DFT results

trigonal BiW2S4Cl3 in P312, P replacing S by the study of a defect (r2SCAN+rVV10, along one configuration coordinate) -> room-temperature width of the acceptor's emission band 0.16 eV
orthorhombic SmRhZn in Pnma by r²SCAN -> elastic constant (C44) 46.7 GPa, elastic constant (C55) 29.9 GPa, elastic constant (C66) 29.3 GPa
orthorhombic KNaMnO2 in Cccm by r2SCAN+U -> rms displacement along one axis at 0 K (K) 0.067 Å, rms displacement along one axis at 0 K (Na) 0.064 Å, rms displacement along one axis at 0 K (Mn) 0.045 Å, rms displacement along one axis at 0 K (O) 0.065 Å
Ba3Ru2O7 in I4/mmm by r²SCAN -> site moments (Ru) 1.14 μB